Computed values

Formula; Symmetry; Theory; Result
RbSbTe2; R-3m; DFT-PBEsol; "volume of the conventional unit cell (hexagonal axes) 435.6 Å³; number of atoms in the cell 12"
IrCo4; R-3m; DFT-r2SCAN; unit-cell volume (hexagonal axes, Z = 3) 178.1 Å³